First-principles data

According to GGA-PBEsol, Cu₂Cd₃P₁₀ (copper cadmium phosphide) in R3m, #160 has a cell volume V (hexagonal axes, Z = 3) of 848.6 Å³.
At the r²SCAN level, MgIn2TiO6 in R3 shows a cell volume V (hexagonal axes) of 341.6 Å³ and a number of formula units Z of 3.
According to GGA-PBEsol, Al1 Bi2 In3 Sb2 in Cm, #8 has a cell volume V of 555.7 Å³, a number of atoms in the cell of 16 and a volume per atom of 34.73 Å³.
At the vdW-DF-cx+U level, KLuTe₂ (potassium lutetium telluride) in R-3m, #166 shows a cell volume V (hexagonal axes, Z = 3) of 402.2 Å³.
According to HSE, CuAlSnTe₄ (copper aluminum tin telluride) in I-4, #82 has a cell volume V of 445.2 Å³ and a number of formula units Z of 2.
At the rVV10 level, WMo₃O₁₂ (tungsten molybdenum oxide) in Pm, #6 shows a cell volume V of 206.3 Å³ and a number of formula units Z of 1.
According to PET-OMat-S (machine-learned potential), TiWSi₄ (titanium tungsten silicide) in F222, #22 has a cell volume V (Z = 4) of 332.9 Å³.
According to r²SCAN, the Pa-Fe-Ru compound PaFeRu₂ in I4/mmm, #139 has a cell volume V of 128.6 Å³ and a number of atoms in the cell of 8.
According to r²SCAN, CaCN2 in R-3m has a cell volume V (hexagonal axes, Z = 3) of 174.8 Å³ and a volume per atom of 14.56 Å³.
At the r²SCAN level, the Au-In-Ga compound Au₂InGa₂ in P6₃/mmc, #194 shows a cell volume V (Z = 2) of 201.4 Å³.
At the r²SCAN level, RuS₂ (ruthenium sulfide) in I-4m2, #119 shows a cell volume V (24 atoms) of 422.6 Å³.
At the GAM level, As1 Sc4 Se4 in I4/m, #87 shows a cell volume V (Z = 2) of 422.1 Å³.
At the r²SCAN level, the Mg-Zr-Tl compound Mg₂ZrTl in P4/mmm, #123 shows a cell volume V of 86.32 Å³ and a number of atoms in the cell of 4.
At the DFT-LDA level, Cr₃Te (chromium telluride) in Fm-3m, #225 shows a cell volume V (16 atoms) of 205.2 Å³ and a volume per atom of 12.83 Å³.
At the DFT-LDA level, Pt₁₂AlSi₃ (platinum aluminum silicide) in P4/mmm, #123 shows a cell volume V (16 atoms) of 229.0 Å³.
According to r²SCAN, CeCu2NpO2Se2 in P4mm has a cell volume V (8 atoms) of 139.6 Å³ and a volume per atom of 17.45 Å³.
According to MACE-MPA-0 (machine-learned potential), Ta3Nb3C5N in Pm has a cell volume V of 144.6 Å³ and a number of atoms in the cell of 12.
At the GGA-PBEsol level, BaTi₂O₅ (barium titanium oxide) in C2, #5 shows a cell volume V of 606.4 Å³ and a number of atoms in the cell of 48.
At the r²SCAN level, BiMg₂VO₆ (bismuth magnesium vanadium oxide) in Cmcm, #63 shows a cell volume V (40 atoms) of 530.4 Å³.
At the GGA-PBEsol level, Nb2Ti2CN2 in Imm2 shows a cell volume V (14 atoms) of 159.5 Å³ and a volume per atom of 11.39 Å³.
According to r²SCAN, Hf4 N4 O1 in I4/m, #87 has a cell volume V of 220.3 Å³ and a number of atoms in the cell of 18.
According to r²SCAN+rVV10, zinc-blende SnGe has a cell volume V (8 atoms) of 228.1 Å³ and a volume per atom of 28.51 Å³.
According to r²SCAN, Sc₃Sn₃Si₂ (scandium tin silicide) in P-62m, #189 has a cell volume V of 169.0 Å³ and a number of atoms in the cell of 8.
According to r²SCAN, the Zr-Rh-Ga compound ZrRhGa in P-6m2, #187 has a cell volume V (Z = 1) of 50.51 Å³.